{"formula": "TiLuNO2", "sg": "I212121, #24", "xc": "MACE-MPA-0 (machine-learned potential)", "cell volume (20 atoms) [Å³]": 231.8}
{"formula": "AgAsO3", "sg": "C2/c, #15", "xc": "r2SCAN meta-GGA", "cell volume (40 atoms) [Å³]": 572.0}
{"formula": "PdSiO3", "sg": "R-3", "xc": "r2SCAN meta-GGA", "cell volume (hexagonal axes, 90 atoms) [Å³]": 1494, "volume per atom [Å³]": 16.60}
{"formula": "WHfSTe3", "sg": "P-3m1", "xc": "rev-vdW-DF2", "cell volume [Å³]": 306.4, "number of atoms in the cell": 12}